Al3Sb2P in No. 119; PET-OMat-S (machine-learned potential); conventional cell volume 321.4 Å³; number of atoms in the cell 12
Y5La3O12 in No. 1; r2SCAN; conventional cell volume (40 atoms) 648.0 Å³; volume per atom 16.20 Å³
Ti2PbO6 in No. 60; HSE06; conventional cell volume (36 atoms) 400.3 Å³; volume per atom 11.12 Å³
Mg2CaTe3 in No. 194; r2SCAN+rVV10; conventional cell volume (12 atoms) 335.5 Å³
AuCoP in P4/nmm; SOGGA; conventional cell volume 79.68 Å³; number of formula units Z 2
TaCu3S3Te in No. 160; PBEsol; conventional cell volume (hexagonal axes) 508.1 Å³; number of formula units Z 3; volume per atom 21.17 Å³
La4O4TeS in Cmmm; PET-MAD-S 1.6 (machine-learned potential); conventional cell volume (20 atoms) 420.4 Å³; volume per atom 21.02 Å³
CuZrGe in No. 194; r2SCAN; conventional cell volume (6 atoms) 97.92 Å³
diamond (C); r2SCAN; conventional cell volume (8 atoms) 45.13 Å³
Au2N2C2SO in No. 6; rVV10; conventional cell volume 144.9 Å³; number of formula units Z 1; volume per atom 18.11 Å³
Ba24Co7O40N in No. 115; r2SCAN+U; conventional cell volume (Z = 1) 1228 Å³; volume per atom 17.06 Å³
Sc6S5 in C2/m; r2SCAN+rVV10; conventional cell volume (22 atoms) 406.8 Å³; volume per atom 18.49 Å³
AlB3P4 in P-43m; MACE-MPA-0 (machine-learned potential); conventional cell volume 106.8 Å³; number of formula units Z 1
hcp Co in P63/mmc; PBEsol; conventional cell volume 20.63 Å³; number of atoms in the cell 2
Au5Pd6La in No. 71; r2SCAN; conventional cell volume 415.0 Å³; number of formula units Z 2
YAl2Si2 in P-3m1; PBE; conventional cell volume 100.8 Å³; number of atoms in the cell 5